Simulation summary

At the SevenNet-0 (machine-learned potential) level, RbYIn2Cl6 in R3, no. 146 shows a lowest optical phonon at the zone centre (negative if imaginary) of 31.62 cm⁻¹.
At the r²SCAN level, Sm3Ru2Ge4 in C2/m, no. 12 shows a superconducting gap without 4f moments of 0.056 meV, a London penetration depth without 4f moments of 85 nm, a coherence length without 4f moments of 1000 nm, a Sommerfeld coefficient with phonon enhancement of 12 mJ/(K² mol of formula units), a states of both spins at Fermi level of 0.41 per eV per atom and a plasma energy of 2.8 eV.
At the r²SCAN level, Sr3RhSn3 in C2/m, no. 12 shows a volume of 30.4 Å³ per atom.
According to HSE06 + SOC, electron carriers in Sn4GeTe4Se in R3m, no. 160 has a Seebeck coefficient at 300 K (doping 1e+18 per cm³) of -314 μV/K, a Seebeck coefficient at 300 K (doping 1e+19 per cm³) of -179 μV/K and a Seebeck coefficient at 300 K (doping 1e+20 per cm³) of -95 μV/K.